DFT results

When triclinic MoN2F4 (P-1, no. 2) is calculated with PBEsol+SOC, the net moment is 0.28 μB/atom.
When Tb7MnBr12 (R-3) is calculated with Meep, on r2SCAN with the gap of HSE06, the wire-grid extinction ratio at 248 nm is 7.5 dB and the wire-grid transmittance at 248 nm is 68 %.
When monoclinic ZrTi2C (C2/m, no. 12) is calculated with vdW-DF3-opt2, the density of states within about 0.4 eV of the Fermi level is 0.964 states/eV per atom.
When monoclinic Fe2Ir (C2/m, no. 12) is calculated with r2SCAN, the mean Bader basin volume (Fe) is 10.7 Å³ and the mean Bader basin volume (Ir) is 17.6 Å³.
We ran r2SCAN+U on orthorhombic Li4Fe2O5 (Cmmm, no. 65) and found that its nearest neighbours (Li–O) is 1.94 Å and its nearest neighbours (Fe–O) is 1.97 Å.
We ran r2SCAN on Heusler Rh2CuSn (Fm-3m, no. 225) (remark: without LO-TO splitting) and found that its top optical phonon is 210 cm-1.
We ran HSE06 on the point defect O_S (5-fold site) in triclinic Sc3S4 (P-1, no. 2) (1 out of 16) (remark: doubtful: this method may have relaxed the cell to another structure than the given one) and found that its density of states within about 0.4 eV of the Fermi level is 0.224 states/eV per atom.
When trigonal Sr3Al2MoO9 (P-3m1, no. 164) is calculated with r2SCAN, the electron density of states mass is 2.6 m_e, the effective density of conduction states at 300 K is 1e+20 per cm³, the distance to the next conduction band is 0.07 eV, the hole mass is 1.6 m_e, the hole density of states mass is 1.9 m_e and the effective density of valence states at 300 K is 6.5e+19 per cm³.
We ran r2SCAN on tetragonal Sc4ZrCo5 (P4/mmm, no. 123) and found that its plasma frequency is 4.19 eV, its rms Fermi velocity is 5.43 ×10⁵ m/s, its resistivity times mean free path is 16.1 ×10⁻¹⁶ Ω m², its lowest plasma frequency is 3.79 eV, its highest plasma frequency is 4.38 eV and its resistivity times mean free path along best axis is 14.7 ×10⁻¹⁶ Ω m².
We ran r2SCAN shifted to the HSE06 gap on Li2CuSbS4 (I-42m) and found that its computed onset above band gap is 0.12 eV, its onset of direct absorption at 10 per μm is 2.23 eV, its direct absorption at 589 nm is 3.2 per μm and its efficiency of an ideal solar cell 0.5 μm thick by direct absorption is 20.9 %.
We ran MACE-MPA-0 (machine-learned potential) on rhombohedral Zn3Al (R-3m, no. 166) and found that its lowest optical phonon at the zone centre (negative if imaginary) is 58.87 cm⁻¹.
We ran PBEsol+DMFT on tetragonal Rh8Co (I4/mmm, no. 139) (at 4 gigapascals) and found that its largest lasting moment of a d shell in the paramagnet is 0.746 μB, its largest instantaneous moment of a d shell is 1.697 μB and its mass enhancement of the quasiparticles is 1.381.
We ran anisotropic Eliashberg theory in r2SCAN on WMo5 (Cmmm) and found that its superconducting temperature by anisotropic Eliashberg theory in r2SCAN is 0.5 K.
When tetragonal BaCu2O4 (I41/a, no. 88) (temperature: 300, mass of: Ba, mass: 40.0) is calculated with Boltzmann equation in PET-MAD, on a structure that the potential relaxed and DFT didn't, with Ba's mass set to 40, the mean lattice thermal conductivity at 300 K by the Boltzmann equation in a learned potential, with one element's mass changed is 7.46 W/(m K), the lattice thermal conductivity in its best direction at 300 K by the Boltzmann equation in a learned potential, with one element's mass changed is 7.57 W/(m K), the lattice thermal conductivity in its worst direction at 300 K by the Boltzmann equation in a learned potential, with one element's mass changed is 7.41 W/(m K), the ratio of the best direction's lattice thermal conductivity to the worst's at 300 K by the Boltzmann equation in a learned potential, with one element's mass changed is 1.02, the mean lattice thermal conductivity with one isotope of each element at 300 K by the Boltzmann equation in a learned potential, with one element's mass changed is 7.50 W/(m K) and the mean width of the phonons, as a share of their frequency, at 300 K by the Boltzmann equation in a learned potential, with one element's mass changed is 1.85 %.
When hexagonal NaAuTe (P63/mmc, no. 194) is calculated with r2SCAN + spin-orbit coupling (remark: The undoped crystal's own electrons and holes change the coefficient by 10 μV/K or more up to 10²⁰ per cm³ at 300 K, up to 10²⁰ at 600 K and up to 10²⁰ at 900 K, and the second set's often at heavier doping and lower temperature too. Those values, of which some even have their sign reversed, hang on the overlap, and on giving electrons and holes the same relaxation time. r2SCAN can close a real gap), the undoped Seebeck coefficient (a, 300 K) is -18 μV/K, the undoped Seebeck coefficient (a, 600 K) is -43 μV/K, the undoped Seebeck coefficient (a, 900 K) is -46 μV/K, the undoped Seebeck coefficient (c, 300 K) is 61 μV/K, the undoped Seebeck coefficient (c, 600 K) is 66 μV/K and the undoped Seebeck coefficient (c, 900 K) is 70 μV/K.
We ran PBEsol on the point defect Na_Al (1-fold site) in rhombohedral tetraaluminium tricarbide (6.25% Na doping) (remark: doubtful: the moment doesn't fit the electron count, so bands are partly filled on this k-mesh) and found that its net spin moment of the cell is 0.668 μB and its largest spin moment on one atom is 0.239 μB.